First-principles data

At the r2SCAN+rVV10 level, LiLuTeS (P3m1) shows an energy offset between the first and second valence bands of 0.00 eV.